DFT results

r²SCAN run on GdInF6 (gadolinium indium fluoride) (R-3) finished: volume of the unit cell (hexagonal axes) = 454.8 Å³, number of atoms in the cell = 24
PET-MAD-S 1.6 (machine-learned potential) run on K2WAgBr6 (Fm-3m) finished: unit-cell volume = 1242 Å³, number of formula units Z = 4
r²SCAN run on NaCr3Te3 (P63/m) finished: unit cell volume = 351.3 Å³, number of atoms in the cell = 14
r²SCAN run on Zr3Ge2O10 (I41/a) finished: volume of the conventional unit cell (120 atoms) = 1289 Å³
PET-OMat-S (machine-learned potential) run on B2Nb2SO7 (Cm) finished: volume of the conventional unit cell = 251.8 Å³, number of atoms in the cell = 24, volume per atom = 10.49 Å³
r²SCAN run on Hf6IrAs2 (hafnium iridium arsenide) (P-62m) finished: cell volume = 174.0 Å³, number of atoms in the cell = 9, volume per atom = 19.33 Å³
r²SCAN run on Ta3Sb2 (tantalum antimonide) (R-3m) finished: unit-cell volume (hexagonal axes) = 634.7 Å³, number of formula units Z = 6
MACE-MPA-0 (machine-learned potential) run on MoCo2B4 (molybdenum cobalt boride) (Immm) finished: conventional cell volume = 114.6 Å³, number of formula units Z = 2
CHGNet 0.3.0 (machine-learned potential) run on NaCl-type HfC finished: unit-cell volume (8 atoms) = 100.6 Å³, volume per atom = 12.57 Å³
PET-OMat-S (machine-learned potential) run on V6NiP (P3) finished: cell volume V = 301.1 Å³, number of atoms in the cell = 24, volume per atom = 12.55 Å³
SG4 run on KGaH2 (Cmcm) finished: conventional cell volume (16 atoms) = 284.2 Å³
r²SCAN run on Ca2Pt2InGe3 (calcium platinum indium germanide) (Cm) finished: cell volume = 319.5 Å³, number of formula units Z = 2
r²SCAN+rVV10 run on KGe3TaO9 (P-6c2) finished: unit cell volume = 426.2 Å³, number of formula units Z = 2, volume per atom = 15.22 Å³
LDA run on intermetallic ZrAl2 (P6/mmm) finished: volume of the unit cell = 51.69 Å³, number of formula units Z = 1
MACE-MPA-0 (machine-learned potential) run on intermetallic VHg (P21/m) finished: volume of the conventional unit cell = 71.93 Å³, number of formula units Z = 2, volume per atom = 17.98 Å³
r²SCAN+rVV10 run on CaPdH2 (calcium palladium hydride) (P4/mmm) finished: unit cell volume = 47.36 Å³, number of atoms in the cell = 4
PBEsol run on Mo3RhPt2 (P3m1) finished: conventional cell volume = 90.14 Å³, number of atoms in the cell = 6
PBEsol run on kesterite SnZnCuAgSe4 finished: volume of the unit cell (16 atoms) = 385.2 Å³
r²SCAN run on Nb2Ge (niobium germanide) (Pnma) finished: unit cell volume (12 atoms) = 205.4 Å³, volume per atom = 17.12 Å³
r²SCAN run on ordered Rb0.5Na0.5InO2 (R-3m) finished: unit-cell volume (hexagonal axes, 24 atoms) = 333.8 Å³
r²SCAN run on Rb3MgCd2F9 (rubidium magnesium cadmium fluoride) (P-3m1) finished: volume of the conventional unit cell (15 atoms) = 236.0 Å³
B3LYP run on Zn3Pb2S2Se3 (Imm2) finished: volume of the conventional unit cell (Z = 2) = 567.8 Å³
PBE run on intermetallic Pt3Zn3Sn2 (Pmm2) finished: conventional cell volume = 142.4 Å³, number of formula units Z = 1, volume per atom = 17.80 Å³
r²SCAN+D3(BJ) run on BeMgCd2Te2Se2 (Cmm2) finished: unit cell volume (16 atoms) = 440.1 Å³